Simulation summary

Zr3SnO8 (P1), start: r²SCAN, carriers: holes by G0W0@r2SCAN -> hole mass mh at the G_0W_0 level (min. over directions) 1.53 m_e, maximum directional hole effective mass (G₀W₀) 15.15 m_e, assured m*_DOS,h (G₀W₀) 4.80 m_e, G₀W₀ valence-band complexity factor 2.6, assured hole complexity factor (G0W0) 2.6